Simulation summary

SrI2 (Pca21) was studied in r2SCAN+rVV10, where its unit cell volume equals 501.1 Å³ and its number of formula units Z equals 4. Within PBEsol+U, Er1 Mg1 (Pm-3m) (remark: doubtful) is found to have a unit cell volume of 51.76 Å³ and a number of atoms in the cell of 2. Mo1 Pt4 W1 (P6/mmm) was studied in PBEsol, where its volume of the conventional unit cell (6 atoms) equals 90.71 Å³. Within LDA, Pd1 Se4 Sn1 (P2_1/c) is found to have a cell volume V (Z = 2) of 271.4 Å³. Ga1 In3 O6 (R3) was studied in PBEsol, where its conventional cell volume (hexagonal axes) equals 358.4 Å³ and its number of atoms in the cell equals 30. Within r2SCAN+rVV10, In1 N1 Sr2 (Pmma) is found to have a volume of the unit cell (16 atoms) of 435.0 Å³. O8 Sr6 Th1 (Fm-3m) was studied in r2SCAN, where its unit-cell volume equals 1110 Å³ and its number of formula units Z equals 4. Bi1 I2 P1 Te2 (Pm) was studied in LDA, where its unit cell volume (6 atoms) equals 197.9 Å³. Cs1 Sc1 Se1 Te2 Zn1 (Cmcm) was studied in r2SCAN+rVV10, where its volume of the conventional unit cell equals 743.3 Å³, its number of atoms in the cell equals 24 and its volume per atom equals 30.97 Å³. Within PBEsol, Mg1 Pb1 Se3 Zn1 (P3m1) is found to have a unit-cell volume of 132.9 Å³ and a number of formula units Z of 1. Cd1 Ge2 O6 Zn1 (R3) was studied in HSE06, where its volume of the conventional unit cell (hexagonal axes, 30 atoms) equals 297.6 Å³ and its volume per atom equals 9.920 Å³. Within r2SCAN+rVV10, ZnMnGa4Se8 (P-4) is found to have a unit cell volume of 338.1 Å³, a number of atoms in the cell of 14 and a volume per atom of 24.15 Å³. Within r2SCAN+rVV10, Mo2BC (Amm2) is found to have a conventional cell volume (8 atoms) of 80.09 Å³. Within r2SCAN+D3(BJ), Tl3AlGa2Se4Te2 (Cm) is found to have a volume of the conventional unit cell (24 atoms) of 717.4 Å³. La1 S1 Sb1 (P4/nmm) was studied in r2SCAN+rVV10, where its volume of the unit cell (Z = 2) equals 157.7 Å³. B19 Fe10 Mn10 (P1) was studied in r2SCAN, where its cell volume (Z = 1) equals 327.2 Å³ and its volume per atom equals 8.390 Å³. Within r2SCAN, Mg2GeO4 (Imma) is found to have a unit-cell volume of 289.0 Å³, a number of atoms in the cell of 28 and a volume per atom of 10.32 Å³. Within PBEsol, BaMg2Te3 (Immm) is found to have a conventional cell volume of 386.1 Å³ and a number of atoms in the cell of 12. Within PBEsol, B1 Ga1 Ta2 (P6_3/mmc) is found to have a unit cell volume (8 atoms) of 117.1 Å³. Within r2SCAN, Na3AsS4 (Pmn21) is found to have a cell volume of 432.6 Å³ and a number of atoms in the cell of 16. Within MACE-MPA-0 (machine-learned potential), Br1 Cl1 Na2 (P4/mmm) is found to have a unit-cell volume (4 atoms) of 94.34 Å³. Within PBEsol, Ag1 Pt5 (Cmmm) is found to have a unit cell volume of 182.5 Å³ and a number of atoms in the cell of 12. Zn7MgSe7Te (P3m1) was studied in HSE06, where its conventional cell volume (16 atoms) equals 387.8 Å³. Within SevenNet-0 (machine-learned potential), wurtzite GaN is found to have a unit cell volume of 46.99 Å³, a number of atoms in the cell of 4 and a volume per atom of 11.75 Å³. Pt1 Se6 Sn1 Ti1 (Cm) was studied in MACE-MPA-0+D3(BJ) (machine-learned potential), where its volume of the conventional unit cell (Z = 2) equals 411.0 Å³. Within PBEsol, Ir1 Ti1 Y1 Zn1 (F-43m) is found to have a conventional cell volume of 281.0 Å³ and a number of formula units Z of 4. Ga3 In1 P2 Sb2 (Amm2) was studied in HSE06, where its cell volume equals 413.2 Å³, its number of formula units Z equals 2 and its volume per atom equals 25.83 Å³. Within r2SCAN+rVV10, In5 La1 (Immm) is found to have a cell volume of 314.3 Å³ and a number of atoms in the cell of 12. Within PBE, B2 ZnAu (Pm-3m) is found to have a cell volume of 32.42 Å³, a number of formula units Z of 1 and a volume per atom of 16.21 Å³. Within PBEsol, Bi2 Rh1 Y1 (P4/nmm) is found to have a cell volume (Z = 2) of 190.6 Å³. LuRhAu2 (P4/mmm) was studied in SCAN, where its cell volume V equals 68.05 Å³, its number of atoms in the cell equals 4 and its volume per atom equals 17.01 Å³. Within r2SCAN, AgHg2InSe4 (I-42m) is found to have a conventional cell volume (Z = 2) of 461.0 Å³.